Simulation summary

Within DFT (r2SCAN), BaNb4O5F (P4/mmm) is found to have a bulk modulus B_0 of 180 GPa.
CaY3Se4 (Cmmm) was studied in DFT (r2SCAN), where its bulk modulus B_0 equals 76 GPa.
Within DFT (PBEsol), Cs2IrF6 (P-3m1) is found to have a bulk modulus B_0 of 22 GPa.
Sc2Ga3Sn3 (Pmmm) was studied in DFT (r2SCAN), where its bulk modulus B_0 equals 72 GPa.
TiCo5 (F-43m) was studied in DFT (PBEsol) (remark: doubtful), where its bulk modulus B_0 equals 210 GPa.
Sc5Ag4In (P4/mmm) was studied in DFT (r2SCAN), where its bulk modulus B_0 equals 86 GPa.
C12H12Dy2N2O16 (P-1) was studied in r2SCAN+rVV10, where its bulk modulus B_0 equals 35 GPa.
Nd3Tl (Pm-3m) was studied in DFT (r2SCAN), where its bulk modulus B_0 equals 41 GPa.